With r2SCAN+rVV10, we obtain for C3H10BaNO9P3 in P-1, No. 2 a C11 of 72.6 GPa, a C12 of 20.2 GPa, a C13 of 29.7 GPa, a C22 of 55.3 GPa, a C23 of 27.6 GPa and a C33 of 105 GPa. With DFT-r2SCAN, we obtain for Na2UTe2O10 in C2/m, No. 12 a C44 of 60.3 GPa, a C55 of 23.0 GPa, a C66 of 13.2 GPa, a C15 of -6.1 GPa, a C25 of -4.1 GPa and a C35 of -13.5 GPa. With DFT-r2SCAN, we obtain for cesium octafluororhenate(VII) (CsReF8) in P4/nmm, No. 129 a C11 of 30.0 GPa, a C12 of 13.7 GPa, a C13 of 11.3 GPa, a C33 of 18.1 GPa, a C44 of 7.9 GPa and a C66 of 2.4 GPa. Calculations on MgZrPd2 in Fm-3m, No. 225 with DFT-r2SCAN yield a C11 of 172 GPa, a C12 of 113 GPa and a C44 of 50.1 GPa. With DFT-r2SCAN, we obtain for sphene (calcium titanium silicate) in C2/c, No. 15 a C11 of 208 GPa, a C12 of 80.6 GPa, a C13 of 65.4 GPa, a C22 of 331 GPa, a C23 of 91.3 GPa and a C33 of 257 GPa. Calculations on Sr2AuZnN in P21/m, No. 11 with DFT-r2SCAN yield a C11 of 72.6 GPa, a C12 of 45.8 GPa, a C13 of 38.0 GPa, a C22 of 75.8 GPa, a C23 of 37.1 GPa and a C33 of 66.5 GPa. With DFT-r2SCAN, we obtain for AgIn8Bi2 in C2/m a C44 of 6.6 GPa, a C55 of 5.0 GPa, a C66 of 5.3 GPa, a C15 of -5.8 GPa, a C25 of -0.7 GPa and a C35 of 0.5 GPa. Calculations on Ba2La3S6 in C2/m, No. 12 with r2SCAN+rVV10 yield a C44 of 33.9 GPa, a C55 of 34.2 GPa, a C66 of 28.5 GPa, a C15 of -12.6 GPa, a C25 of 13.3 GPa and a C35 of 0.3 GPa. With r2SCAN+rVV10, we obtain for Sr2Sn2As2P in C2/m, No. 12 a C46 of 9.7 GPa. With DFT-r2SCAN, we obtain for Sc4HfRu in P4/mmm a C11 of 163 GPa, a C12 of 33.7 GPa, a C13 of 51.3 GPa, a C33 of 98.7 GPa, a C44 of 42.4 GPa and a C66 of 20.4 GPa. Calculations on MgScHfS4 in Imma, No. 74 with DFT-r2SCAN yield a C44 of 34.9 GPa, a C55 of 34.8 GPa and a C66 of 18.4 GPa. Calculations on AgAuGa2O4 in P-6m2 with DFT-r2SCAN yield a C11 of 263 GPa, a C12 of 99.8 GPa, a C13 of 95.3 GPa, a C33 of 457 GPa and a C44 of 18.2 GPa. With DFT-r2SCAN, we obtain for AuSc3O6 in P-1, No. 2 a C45 of 2.5 GPa, a C46 of 5.8 GPa and a C56 of -3.5 GPa. With DFT-r2SCAN, we obtain for MgZr3PdPt2Al2 in Amm2, No. 38 a C44 of 58.9 GPa, a C55 of 79.6 GPa and a C66 of 84.9 GPa. With DFT-r2SCAN, we obtain for Tb3Pt2Ga9 in Immm a C11 of 180 GPa, a C12 of 60.4 GPa, a C13 of 65.8 GPa, a C22 of 147 GPa, a C23 of 62.5 GPa and a C33 of 205 GPa. Calculations on ErCl3 in C2/m with r2SCAN+rVV10 yield a C46 of -1.0 GPa. Calculations on La2Au3Zn4Ga in P-4m2, No. 115 with DFT-r2SCAN yield a C11 of 112 GPa, a C12 of 72.3 GPa, a C13 of 84.5 GPa, a C33 of 114 GPa, a C44 of 29.4 GPa and a C66 of 8.4 GPa. With r2SCAN+U, we obtain for Na2UF6 in P321, No. 150 a C11 of 78.2 GPa, a C12 of 51.2 GPa, a C13 of 35.0 GPa, a C33 of 143 GPa, a C44 of 23.5 GPa and a C14 of 4.1 GPa. Calculations on SrZrSi2O7 in C2 with DFT-r2SCAN yield a C44 of 84.8 GPa, a C55 of 92.8 GPa, a C66 of 52.5 GPa, a C15 of -12.7 GPa, a C25 of 45.2 GPa and a C35 of 20.8 GPa. Calculations on ScPtAl in Pnma, No. 62 with DFT-r2SCAN yield a C11 of 172 GPa, a C12 of 97.5 GPa, a C13 of 102 GPa, a C22 of 227 GPa, a C23 of 112 GPa and a C33 of 211 GPa. Calculations on Ca2Mn9O13 in P-1, No. 2 with r2SCAN+U yield a C24 of -4.4 GPa, a C25 of 5.1 GPa, a C26 of -22.3 GPa, a C34 of 3.4 GPa, a C35 of 10.2 GPa and a C36 of -9.2 GPa. Calculations on sodium tetrafluoroferrate (NaFeF4) in P21/c, No. 14 with r2SCAN+U (remark: elastically unstable) yield a C44 of 28.1 GPa, a C55 of 20.4 GPa, a C66 of -2.4 GPa, a C15 of 10.3 GPa, a C25 of 11.6 GPa and a C35 of -4.5 GPa. With r2SCAN+U, we obtain for SrFe3(PO4)3 in Imma, No. 74 a C11 of 212 GPa, a C12 of 79.3 GPa, a C13 of 72.3 GPa, a C22 of 189 GPa, a C23 of 65.7 GPa and a C33 of 212 GPa. With DFT-r2SCAN, we obtain for LiGaSi in F-43m, No. 216 a C11 of 126 GPa, a C12 of 36.5 GPa and a C44 of 64.5 GPa.